First-principles data

LaScTe3 [#62] by r2SCAN+rVV10 -> mean Bader charge (La) 1.74 e, mean Bader charge (Sc) 1.69 e, mean Bader charge (Te) -1.14 e
Na2LiRhH6 [P-3m1] by DFT-r2SCAN -> energy above hull 0.0 meV/atom, cohesive energy 2.76 eV/atom, density 2.33 g/cm³
Mg6Bi2AsN [Fm-3m] by DFT-r2SCAN (remark: has imaginary modes) -> electronic permittivity 15.6, refractive index 3.95, birefringence 0.000, reflectance below the gap 0.355, electronic polarisability 40.7 Å³ per formula unit, highest polar longitudinal frequency 526 cm-1
TlSbF4 [C2], -2% biaxial strain in the (001) plane by DFT-r2SCAN (remark: without LO-TO splitting) -> top optical phonon 507 cm⁻¹
Ag2Ga2TeS3 [#5], electrons as charge carriers by r2SCAN + SOC -> Seebeck coefficient at 600 K (doping 1e+18 per cm³) -351 μV/K, Seebeck coefficient at 600 K (doping 1e+19 per cm³) -168 μV/K, Seebeck coefficient at 600 K (doping 1e+20 per cm³) -54 μV/K
Tl3Co2Br8 [#2] by r2SCAN+U+rVV10 -> band centre from the Fermi level (filled shells, Br 4p) -1.72 eV
Bi2Sb2Te [#166] by r2SCAN+rVV10 -> volume 31.7 Å³ per atom
CuSbSe [#198] by DFT-r2SCAN -> states at Fermi level with spin-orbit coupling 0.52 per eV per atom
AuZrPO5 [C2/c] by r2SCAN+D3(BJ) (remark: doubtful: it includes the strain energy of another functional's geometry) -> energy of formation -2.36 eV per atom
MgScIrSi [#216] by PET-OMat-S (machine-learned potential) (remark: without LO-TO splitting) -> top optical phonon 333 cm⁻¹
Zr4Al [#87] by DFT-r2SCAN -> elastic constant (C11) 141 GPa, elastic constant (C12) 75.3 GPa, elastic constant (C13) 76.7 GPa, elastic constant (C33) 124 GPa, elastic constant (C44) 56.7 GPa, elastic constant (C66) 43.9 GPa
Zn8Ga [#139] by DFT-r2SCAN -> interband ε2 (0.5 eV) 163, interband ε2 (0.75 eV) 45, interband ε2 (1 eV) 19, interband ε2 (1.25 eV) 9.6, interband ε2 (1.5 eV) 6.3, interband ε2 (2 eV) 4.2
CoGa2S4 [I-42m] by DFT-r2SCAN -> mean phonon frequency (Co) 185 cm-1, mean phonon frequency (Ga) 180 cm-1, mean phonon frequency (S) 268 cm-1
Y4Fe4Al [#12] by DFT-r2SCAN -> elastic constant (C46) -5.8 GPa
Cu5S3 (201) [#12] by DFT-PBEsol -> surface energy 0.28 J/m²
Ca6AgAuAl4 [#139], at the lattice parameters of Ca6AgAuIn4 by PET-OMat-S (machine-learned potential) (remark: doubtful: it relaxed to a cell whose proportions differ from the given one's by over 8%) -> lowest optical phonon at the zone centre (negative if imaginary) -48.56 cm⁻¹
HfMoO4 [#14] by r2SCAN+U -> energy of formation -2.95 eV per atom
K5SrNbP4 [#9] by r2SCAN+rVV10 shifted to the HSE06 gap -> refractive index at long wavelengths 2.42, electronic permittivity 5.85, refractive index at 589 nm 3.03, birefringence at long wavelengths 0.061, birefringence at 589 nm 0.095, onset of direct absorption at 1 per μm 2.09 eV
MgPd9Zn2 [P4/mmm] by DFT-r2SCAN -> mean interband ε2 from 800 to 2500 nm 36
lutetium metaphosphate [#9] by r2SCAN shifted to the HSE06 gap -> refractive index at long wavelengths 1.56, electronic permittivity 2.45, refractive index at 589 nm 1.58, birefringence at long wavelengths 0.014, birefringence at 589 nm 0.014, Abbe number 79
CoGaSn [F-43m] by DFT-HSE06 -> computed band gap 0.00 eV
monoclinic dibarium titanate, Va_O, Wyckoff 4e, x = 0.33, y = 0.24, z = 0.81 by r2SCAN with HSE06 band edges (remark: further charges may be stable) -> transition level above valence band (+2/+1) 3.44 eV, transition level below conduction band (+2/+1) 2.30 eV, transition level above valence band (+1/0) 3.92 eV, transition level below conduction band (+1/0) 1.81 eV, transition level above valence band (0/-1) 5.30 eV, transition level below conduction band (0/-1) 0.44 eV
La2Ir3Ge [#166] by DFT-r2SCAN -> lowest optical phonon at the zone centre (negative if imaginary) 28.96 cm⁻¹
Co2Al9(001) [P21/c]/SiC(100) [F-43m] junction by r2SCAN+rVV10 -> shortest distance across 1.82 Å